Simulation summary

Within r2SCAN+rVV10 with HSE06 band edges, an antimony(0001) (R-3m)/lanthanum oxide (110) (Ia-3) Schottky contact (remark: this method failed a lab check: a barrier's change between two metals on one substrate) is found to have an electron barrier of 2.45 eV and a hole barrier of 2.46 eV. Within r2SCAN+rVV10 with HSE06 band edges, the platinum(100)–ML germanium selenide interface (remark: the sheet didn't stay whole; this method failed a lab check: a barrier's change between two contacts, against spectra) is found to have an electron barrier of 0.822 eV and a hole barrier of 1.048 eV. Within r2SCAN+rVV10 with HSE06 band edges, monolayer HfSe2 on VN(100) (remark: this method failed a lab check: a barrier's change between two contacts, against spectra) is found to have an electron barrier of 0.219 eV and a hole barrier of 0.917 eV. Within r2SCAN+rVV10 with HSE06 band edges, the platinum(100)–ML tin disulfide interface (remark: the sheet didn't stay whole; this method failed a lab check: a barrier's change between two contacts, against spectra) is found to have an electron barrier of 0.36 eV and a hole barrier of 2.103 eV. Within r2SCAN+rVV10 with HSE06 band edges, a tantalum diboride (0001) (P6/mmm)/vanadium pentoxide (001) (P2_1/m) Schottky contact (remark: this method failed a lab check: a barrier's change between two metals on one substrate) is found to have an electron barrier of 0.24 eV and a hole barrier of 2.60 eV. the platinum(111)/zirconia(001) (tetragonal zirconia structure) interface was studied in r2SCAN+rVV10 with HSE06 band edges, where its electron barrier equals 2.01 eV. a Ta5N6(10-10) (P6_3/mcm)/indium oxide (100) (Ia-3) Schottky contact was studied in r2SCAN+rVV10 with HSE06 band edges (remark: this method failed a lab check: a barrier's change between two metals on one substrate), where its electron barrier equals -0.40 eV and its hole barrier equals 3.01 eV. Within r2SCAN+rVV10 with HSE06 band edges, the Nb2CS2–ML MoSi2N4 interface (remark: this method failed a lab check: a barrier's change between two contacts, against spectra) is found to have an electron barrier of 1.92 eV and a hole barrier of 0.461 eV. Within r2SCAN+rVV10 with HSE06 band edges, monolayer WS2 on Ir(111) (remark: this method failed a lab check: a barrier's change between two contacts, against spectra) is found to have an electron barrier of 0.836 eV and a hole barrier of 1.23 eV. Within r2SCAN+rVV10 with HSE06 band edges, a PrCd(111) (Pm-3m)/titanium dioxide (101) (P4_2/mnm) Schottky contact (remark: this method failed a lab check: a barrier's change between two metals on one substrate; 4f levels left out) is found to have an electron barrier of 0.44 eV and a hole barrier of 2.93 eV. Within r2SCAN with hybrid band edges, a film of amorphous Si0.8Sc0.2O1.63N0.18 on ML tungsten diselenide (remark: a learned potential made the glass; this method failed its lab check) is found to have an electron barrier of 1.997 eV and a hole barrier of 3.656 eV. I41/amd YSi2(001) on F-43m GaAs(100) was studied in r2SCAN+rVV10 with HSE06 band edges (remark: this method failed a lab check: a barrier's change between two metals on one substrate), where its electron barrier equals 0.641 eV and its hole barrier equals 0.665 eV. Within r2SCAN+rVV10 with HSE06 band edges, the titanium carbide (100)–ML hafnium disulfide interface (remark: this method failed a lab check: a barrier's change between two contacts, against spectra) is found to have an electron barrier of 0.262 eV and a hole barrier of 1.792 eV. Within r2SCAN+rVV10 with HSE06 band edges, a chromium aluminum carbide (10-10) (P6_3/mmc)/lanthanum fluoride selenide (10-10) (P6_3/mmc) Schottky contact, coincidence cell 2 (remark: this method failed a lab check: a barrier's change between two metals on one substrate) is found to have an electron barrier of 0.697 eV and a hole barrier of 1.75 eV. Within r2SCAN+rVV10 with HSE06 band edges, a tantalum monoboride (010) (Cmcm)/barium titanate (11-20) (R3m) Schottky contact (remark: this method failed a lab check: a barrier's change between two metals on one substrate) is found to have an electron barrier of 0.30 eV and a hole barrier of 3.36 eV. Within r2SCAN+rVV10 with HSE06 band edges, a NdCd(110) (Pm-3m)/KAs(001) (P2_12_12_1) Schottky contact (remark: this method failed a lab check: a barrier's change between two metals on one substrate; 4f levels left out) is found to have an electron barrier of 0.67 eV and a hole barrier of 0.68 eV. Within r2SCAN with HSE06 band edges, an yttrium arsenide/aluminum antimonide (110) Schottky junction (remark: this method failed a lab check: a barrier's change between two contacts on one III–V crystal; this method failed a lab check: a barrier's change between two nitrides or other such compounds on Si or Ge) is found to have an electron barrier of 1.18 eV and a hole barrier of 0.392 eV. Li on CdTe(001) was studied in r2SCAN with HSE06 band edges (remark: this method failed a lab check: a barrier's change between two contacts on one III–V crystal; this method failed a lab check: a barrier's change between two nitrides or other such compounds on Si or Ge), where its electron barrier equals -0.56 eV and its hole barrier equals 1.80 eV. Within r2SCAN+rVV10 with HSE06 band edges, a ZrIr3(111) (Pm-3m)/platinum tetrafluoride (100) (Fdd2) Schottky contact (remark: this method failed a lab check: a barrier's change between two metals on one substrate) is found to have an electron barrier of 1.30 eV and a hole barrier of 2.00 eV. O in place of As at the interface of TiN(001) on In0.5Ga0.5As(001) (1.44×10¹⁴ per cm²) was studied in DFT-r2SCAN (remark: the Fermi level reaches a band edge; an idealized interface; this method failed its lab check on Si and Ge), where its electron barrier equals -0.54 eV and its hole barrier equals 0.83 eV. Within r2SCAN+rVV10 with HSE06 band edges, a tantalum diantimonide (10-1) (C2/m)/zirconium disulfide (0001) (P-3m1) Schottky contact (remark: this method failed a lab check: a barrier's change between two metals on one substrate) is found to have an electron barrier of 0.29 eV and a hole barrier of 1.38 eV. an yttrium dihydride (111) (Fm-3m)/magnesium cyanamide (01-12) (R-3m) Schottky contact was studied in r2SCAN+rVV10 with HSE06 band edges (remark: this method failed a lab check: a barrier's change between two metals on one substrate), where its electron barrier equals 1.38 eV and its hole barrier equals 3.64 eV. a Pd2B(101) (Pnnm)/calcium titanate (010) (Pnma) Schottky contact was studied in r2SCAN+rVV10 with HSE06 band edges (remark: this method failed a lab check: a barrier's change between two metals on one substrate), where its electron barrier equals 1.29 eV and its hole barrier equals 2.63 eV. P63/mmc Hf(0001) on I4/mmm Ba2SnO4(001) was studied in r2SCAN+rVV10 with HSE06 band edges (remark: this method failed a lab check: a barrier's change between two metals on one substrate), where its electron barrier equals 0.21 eV and its hole barrier equals 4.22 eV. Within r2SCAN with hybrid band edges, a film of amorphous Zr0.6Ti0.4O2 on ML molybdenum disulfide (remark: a learned potential made the glass; this method failed its lab check) is found to have an electron barrier of 1.187 eV and a hole barrier of 1.716 eV. Within r2SCAN+rVV10 with HSE06 band edges, a copper monotelluride (001) (Pmmn)/magnesium fluoride (110) (P4_2/mnm) Schottky contact (remark: this method failed a lab check: a barrier's change between two metals on one substrate) is found to have an electron barrier of 3.14 eV and a hole barrier of 6.49 eV. a vanadium nitride/InGaP2(110) Schottky junction was studied in r2SCAN with HSE06 band edges (remark: this method failed a lab check: a barrier's change between two contacts on one III–V crystal; this method failed a lab check: a barrier's change between two nitrides or other such compounds on Si or Ge), where its electron barrier equals 0.98 eV and its hole barrier equals 0.76 eV. Within r2SCAN+rVV10 with HSE06 band edges, Fm-3m Co(110) on F-43m CuI(110) (remark: this method failed a lab check: a barrier's change between two metals on one substrate) is found to have an electron barrier of 1.19 eV and a hole barrier of 1.37 eV. a tungsten ditelluride (001) (Pmn2_1)/copper gallium sulfide (101) (I-42d) Schottky contact was studied in r2SCAN+rVV10 with HSE06 band edges (remark: this method failed a lab check: a barrier's change between two metals on one substrate), where its electron barrier equals 1.46 eV and its hole barrier equals 0.72 eV. Within r2SCAN+rVV10 with HSE06 band edges, RuAl(110) on YAlO3(100) (orthorhombic perovskite structure) is found to have an electron barrier of 3.05 eV. a HfCo/diamond(100) Schottky junction was studied in r2SCAN with HSE06 band edges (remark: this method failed its lab check), where its electron barrier equals 4.40 eV and its hole barrier equals 0.89 eV. a MgLa/germanium(110) Schottky junction was studied in r2SCAN with HSE06 band edges (remark: this method failed its lab check), where its electron barrier equals 0.54 eV.